Within HSE06, intermetallic TiTa2Pt (Ama2) is found to have a volume of the conventional unit cell of 266.4 Å³, a number of atoms in the cell of 16 and a volume per atom of 16.65 Å³.